Task: estimate the r2SCAN+rVV10 result for triclinic C4H5ON2Br in P-1.
Answer: calculated Eg 4.10 eV

Task: estimate the r2SCAN+rVV10 result for non-crystalline ZrO2-Y2O3 (molar ratio 89.5:10.5) (remark: a learned potential made the glass; this method failed its lab check; its conductivities tend to be low).
Answer: Allen-Feldman thermal conductivity at room temperature 1.02 W/mK and α(300 K) 0.409 mm²/s

Q: What does r2SCAN+rVV10 give for monoclinic YScHfSe5 in P2/c?
A: The mean atomic volume is 26.4 Å3/atom.

Task: estimate the DFT (r2SCAN) result for orthorhombic RhPTe in Pca21.
Answer: Vzz(Rh) -4.17 ×10²¹ V/m², η of the EFG at Rh 0.30, Vzz(P) 8.12 ×10²¹ V/m², η of the EFG at P 0.13, Vzz(Te) 21.5 ×10²¹ V/m² and η of the EFG at Te 0.11

Task: estimate the DFT (r2SCAN) result for orthorhombic Y2PtSe in Cmcm.
Answer: bulk elastic modulus 90 GPa

Task: estimate the HSE06+SOC result for orthorhombic K2GeAs2 in Ibam.
Answer: intrinsic S at 900 K -186 μV K⁻¹

Q: What does r2SCAN+rVV10 give for tetragonal VP2H8Br6 in I4/m?
A: The calculated Eg is 0.55 eV.

Task: estimate the DFT (r2SCAN) result for triclinic La2Ti3O9 in P-1.
Answer: energy above the convex hull 46 meV atom⁻¹, cohesive energy 6.92 eV per atom and ρ_calc 5.07 g/cc

Q: What does hybrid DFT (HSE06) give for trigonal Ba2SeICl in P3m1?
A: The calculated Eg is 3.94 eV.

Experimentally, unstrained GaAs (zincblende, F-43m) has a band gap of 1.4 eV.
Task: estimate the ωB97X result for zinc-blende GaAs in F-43m (+2% biaxial strain in the (110) plane).
Answer: calculated minimum direct band gap 4.991 eV

Task: estimate the DFT (r2SCAN) result for monoclinic ordered In3AsSe1.5S0.5 in C2.
Answer: DOS within ~0.4 eV of EF 0.268 states/eV per atom, VRH shear modulus G 31.91 GPa, E_VRH 82.12 GPa, maximum zone-centre vibrational frequency of the computational cell 181.9 cm⁻¹, Hill-averaged Poisson ratio 0.287 and polycrystalline longitudinal sound velocity 4.066 km s⁻¹

Task: estimate the r2SCAN+rVV10 result for the P63/mmc PtSn(10-10)/F-43m NdPdBi(110) interface.
Answer: shortest interatomic distance across the interface 2.65 Å and interface dipole 0.96 eV

Q: What does DFT (r2SCAN) give for trigonal Ag5MgSbO6 in P-31c?
A: The energy spacing of the two uppermost valence bands is 0.00 eV.

Task: estimate the r2SCAN+U result for TlGaNpBr6 in P42nm.
Answer: energy above the convex hull 180 meV atom⁻¹ and ρ_calc 4.62 g/cc

Q: What does DFT (r2SCAN) give for a (001)-oriented orthorhombic ZrCuGe surface in Pnma (Cu termination above Ge)?
A: The mean tensile surface stress (τ11 + τ22)/2 is 1.9 N/m.

Task: estimate the DFT (r2SCAN) result for a (013)-oriented orthorhombic La5N4F surface in Immm (F termination above La and, on the other side, La termination above N, La and N).
Answer: mean surface energy γ 1.07 J/m2 and half the trace of the mean surface stress tensor (tensile positive) -0.6 N/m

Q: What does DFT (r2SCAN) give for a (110)-oriented cubic Cu7Si surface in Fm-3m?
A: The surface energy is 1.71 J/m2.

Task: estimate the DFT (r2SCAN) result for tetragonal LiNpRh2 in P4/mmm.
Answer: Np 6d contribution to N(EF) in states per eV per Np atom 0.41, Np 5f contribution to N(EF) in states per eV per Np atom 1.03 and Rh 4d contribution to N(EF) in states per eV per Rh atom 0.34

Task: estimate the r2SCAN+rVV10 result for rhombohedral KAcTe2 in R-3m.
Answer: energy above the convex hull 0.0 meV atom⁻¹, cohesive energy 4.20 eV per atom, ρ_calc 5.31 g/cc and formation energy with SOC -1.753 eV per atom

Q: What does r2SCAN+U+rVV10 give for triclinic VBrCl2 in P-1?
A: The energy above the convex hull is 38 meV atom⁻¹ and the ρ_calc is 3.29 g/cc.

Task: estimate the DFT (r2SCAN) result for a (11-22)-oriented hexagonal RhB surface in P-6m2.
Answer: surface energy 1.61 J/m2

Q: What does r2SCAN+U+rVV10 give for triclinic VNCl4 in P-1?
A: The elastic constant C11 is 49.9 GPa, the elastic constant C12 is 7.6 GPa, the elastic constant C13 is 10.7 GPa, the elastic constant C22 is 22.4 GPa, the elastic constant C23 is 8.6 GPa and the elastic constant C33 is 19.1 GPa.

Q: What does Boltzmann equation in PET-MAD, on a structure that the potential relaxed and DFT didn't give for tetragonal ScNbIr2Bi2 in P-4m2 (temperature: 300, grain: 50)?
A: The fractional contribution of the wave-like channel to κph at room temperature from the BTE using a machine-learning potential (MLP) is 0.67 %, the proportion of heat-carrying phonon scattering due to 4-phonon interactions at room temperature (Peierls-Boltzmann equation, machine-learning force field) is 7.1 %, the thermal-conductivity-weighted median phonon mean free path at room temperature from the BTE with a machine-learning interatomic potential is 52.2 nm, the κL along a at room temperature (MLIP, BTE) is 6.50 W/mK, the lattice contribution to the thermal conductivity along b at room temperature (Boltzmann transport, ML interatomic potential) is 6.50 W/mK and the c-axis phonon thermal conductivity κph at room temperature (Boltzmann transport equation, MLFF) is 6.27 W/mK.

Q: What does DFT (PBEsol) give for NiPt3 in P4/mmm?
A: The conductivity spin polarization (σ_maj − σ_min)/(σ_maj + σ_min) is 8 %.